r2SCAN run on FeMoP in Pnma, orthorhombic finished: unit cell volume = 143.3 Å³, number of formula units Z = 4, volume per atom = 11.94 Å³
r2SCAN run on Zn2La in Imma, orthorhombic finished: cell volume = 264.8 Å³, number of formula units Z = 4, volume per atom = 22.07 Å³
r2SCAN run on VMn2Pd5 in Pbam finished: volume of the unit cell (Z = 2) = 236.0 Å³
PBE run on Bi5MnLa3 in P63/mcm, hexagonal finished: cell volume = 545.2 Å³, number of formula units Z = 2, volume per atom = 30.29 Å³
r2SCAN run on Tb2Mn3Cu9P7 in P-6 finished: volume of the conventional unit cell = 297.2 Å³, number of atoms in the cell = 21
r2SCAN run on RhAgF4 in P2/m, monoclinic finished: volume of the unit cell (6 atoms) = 85.14 Å³, volume per atom = 14.19 Å³
rigid-ion Morse (force field) run on SnMg8Si3O16 in Pm, monoclinic finished: unit cell volume = 306.5 Å³, number of formula units Z = 1
PBEsol run on Ag2SrSiSe4 in I-42m, tetragonal finished: cell volume V = 386.5 Å³, number of formula units Z = 2, volume per atom = 24.16 Å³
r²SCAN+rVV10 run on CsYCdSe3 in Cmcm finished: volume of the unit cell = 745.4 Å³, number of atoms in the cell = 24
LDA run on molybdenum diselenide (MoSe2) in P42/mnm, tetragonal finished: volume of the conventional unit cell = 125.8 Å³, number of formula units Z = 2
PBEsol run on Ir4Zr3HfAs4 in P-43m, cubic finished: volume of the conventional unit cell = 225.6 Å³, number of formula units Z = 1
HSE06 run on InFeAg2O4 in C2/m, monoclinic finished: unit cell volume = 218.4 Å³, number of formula units Z = 2
PET-OMAD-S+D3(BJ) (machine-learned potential) run on MoWS3Se in P3m1, trigonal finished: unit cell volume = 101.9 Å³, number of formula units Z = 1
rev-vdW-DF2 run on Ga5InS8 in P2/m, monoclinic finished: volume of the conventional unit cell = 270.5 Å³, number of formula units Z = 1
PBEsol run on Pb3S2Se in P2/m, monoclinic finished: cell volume V = 318.0 Å³, number of atoms in the cell = 12, volume per atom = 26.50 Å³
MS-B86bl run on MnLiCsTe2 in I-4m2, tetragonal (remark: not the ground state) finished: volume of the unit cell = 348.3 Å³, number of formula units Z = 2, volume per atom = 34.83 Å³
LDA run on Cu2CdSiS2Te2 in Fmm2 finished: unit cell volume (32 atoms) = 714.8 Å³
HSE06 run on TiRuO3 in R-3 finished: unit cell volume (hexagonal axes, 30 atoms) = 309.6 Å³
r²SCAN+rVV10 run on Janus SnSSe in P3m1, trigonal finished: unit-cell volume = 74.03 Å³, number of atoms in the cell = 3
PBE run on Ho3Al11 in Immm finished: unit cell volume (28 atoms) = 542.4 Å³
r2SCAN run on Al4NP2As in Cm, monoclinic finished: unit cell volume (16 atoms) = 287.6 Å³
OFR2 run on ordered In0.25Al0.5Ga0.25As0.5P0.5 in Pmm2, orthorhombic finished: unit cell volume (8 atoms) = 180.8 Å³
r2SCAN run on Co2TiScSb2 in Pmn21, orthorhombic finished: volume of the conventional unit cell (Z = 2) = 212.2 Å³
r2SCAN run on PbCdSr in P63mc, hexagonal finished: volume of the conventional unit cell (Z = 2) = 182.8 Å³
PBEsol run on CuCoIrW in F-43m, cubic finished: volume of the unit cell (Z = 4) = 208.6 Å³
PBE run on GeTiO4 in Cmmm finished: cell volume = 123.3 Å³, number of formula units Z = 2
r²SCAN+D3(BJ) run on ordered BiSeI0.5Cl0.5 in Cm, monoclinic finished: volume of the unit cell (24 atoms) = 792.7 Å³, volume per atom = 33.03 Å³
r²SCAN+rVV10 run on antimony trisulfide (Sb2S3) in P21/m, monoclinic finished: conventional cell volume = 258.8 Å³, number of atoms in the cell = 10, volume per atom = 25.88 Å³
PBEsol run on Ga2ZnCu2Se3S2 in Cm, monoclinic finished: unit cell volume = 407.0 Å³, number of formula units Z = 2
r²SCAN+rVV10 run on cadmium sulfate (CdSO4) in Cmcm, orthorhombic finished: volume of the unit cell = 308.4 Å³, number of formula units Z = 4
AM05 run on ordered K0.2Na0.8Br in Immm, orthorhombic finished: unit cell volume = 584.9 Å³, number of atoms in the cell = 20, volume per atom = 29.25 Å³
r2SCAN run on Sn2Sc in I41/amd, tetragonal finished: conventional cell volume = 564.5 Å³, number of formula units Z = 8